Simulation summary

When Mg2ZrRh3 (P4/mmm) is calculated with r2SCAN, the Fermi-level density of states is 0.30 per eV per atom. When CdSeSnTe (P6₃mc) is calculated with HSE06, the computed min. direct gap is 0.814 eV and the reciprocal of the direction-averaged inverse hole effective mass is 0.297 mₑ. When ClHSZr (R3m) (uniaxial strain ε = +2.4% along [11̄00]) is calculated with r²SCAN+rVV10, the computed E_gap is 2.33 eV. When AlS₂ (P3̄m1) is calculated with rev-vdW-DF2, the magnetic moment is 0.00 μB/atom. We ran HSE06 on Cd(NO₃)(OH)·H₂O (Pbca) and found that its computed smallest direct band-gap energy Eg,dir is 5.21 eV and its computed Eg^SOC is 5.21 eV. When CeKLiO₃ (P2₁/m) is calculated with r2SCAN, the electron effective mass along [010] is 11 mₑ. When GaNi₉Zr₂ (P4/mmm) is calculated with r2SCAN, the formation energy per atom is -0.37 eV atom⁻¹. When Al₂Sc₃Zn₄ (C2/m) is calculated with r2SCAN, the electric field gradient (EFG) Vzz at aluminum nuclei is 2.24 ×10²¹ V/m², the ηQ(Al) is 0.11, the magnitude of e²qQ/h at the Al site is 7.95 MHz and the highest nuclear quadrupole resonance frequency of aluminum is 2.38 MHz. We ran optB88-vdW on carbon dioxide (C2) ((001) plane strained biaxially by -1%) and found that its strain energy per atom is 1.605 meV per atom and its average of the two in-plane principal stresses (tension taken as positive) is -2.778 GPa. We ran r²SCAN with HSE06 band edges on F substituting for O in La₄O₇Se₃Si₂ (I4₁/amd) (32i, frac. coords. 0.12 0.11 0.04, growth conditions minimizing the defect's E_form) and found that its E_form (EF at midgap) is 1.06 eV. When Ti3PdPt2ZnIn2 (Amm2) is calculated with r2SCAN, the product of resistivity and electron mean free path along the least favourable axis is 271 ×10⁻¹⁶ Ω m². We ran rVV10 on C₆H₆O₇ (P2₁2₁2₁) and found that its reciprocal of the direction-averaged inverse hole effective mass is 8.077 mₑ. We ran r2SCAN on CaMg2Ga2N4 (Cm) (at 600 K) and found that its a-axis lattice thermal conductivity is 3.5 W m⁻¹ K⁻¹, its lattice thermal conductivity along the b axis is 6.6 W m⁻¹ K⁻¹ and its lattice thermal conductivity κl in the c direction is 3.9 W m⁻¹ K⁻¹. We ran HSE06 on the (010) surface of CuPO3F (P-1) (ending in half a plane of O over CuO, F, P, O, half a plane of O and F, from the bulk band edges) and found that its CBM depth below vacuum is 4.53 eV. We ran r2SCAN on CrGeTa (Pnma) and found that its mean Bader charge on tantalum atoms is 0.96 e, its mean Bader charge on chromium atoms is 0.45 e and its mean Bader charge on germanium atoms is -1.41 e. We ran r²SCAN+rVV10 on a CdHg₂MgSe₄(110) slab (I4̄2m) (MgCdSe₂-terminated, with Hg₂Se₂ beneath, from the bulk band edges) and found that its CBM depth below vacuum is 5.10 eV. We ran r2SCAN on LaPd₂Sn₂ (C2/m) and found that its reflectivity (450 nm) is 35 %, its reflectivity (550 nm) is 43 %, its reflectivity (633 nm) is 50 % and its reflectivity (650 nm) is 51 %. We ran r²SCAN with HSE06 band edges on N substituting for O in double perovskite barium indium niobate (growth conditions most conducive to defect formation) (remark: further charges may be stable) and found that its E_form (EF at midgap) is 2.00 eV. When Ge₂MgSc₂ (P4/mbm) is calculated with optPBE-vdW, the formation energy per atom is -0.70 eV atom⁻¹. We ran r2SCAN on caesium aluminate (Fd3̄m) and found that its static dielectric constant κ is 11.3. When W on Nb's site in Sr2GaNbO6 (I4/m) is calculated with HSE06, the (0/1+) thermodynamic transition level above the valence band edge is 3.76 eV, the (0/1+) thermodynamic transition level below the conduction band edge is 1.20 eV, the (1−/0) thermodynamic transition level above the valence band edge is 4.33 eV and the (1−/0) thermodynamic transition level below the conduction band edge is 0.63 eV. We ran r²SCAN+rVV10 with HSE06 band edges on interstitial Ge in MgGeTe2 (R-3m) (in the growth that favours it most) (remark: further charges may be stable) and found that its E_form (EF at midgap) is 1.00 eV. When As₂Ga₂O₇Rb₂ (P3̄m1) is calculated with r2SCAN, the cell volume per atom is 18.2 Å³/atom. In the lab, unstrained ZrO2 (phase not stated) shows a refractive index of 2.1 (at 633 nm). We ran HSE06+BSE on rutile-type zirconium(IV) oxide (P4₂/mnm) (biaxially strained by +3% in the (001) plane, cell otherwise fixed) and found that its lowest direct exciton binding energy is 0.433 eV and its refractive index at 589 nm including excitonic effects is 2.275.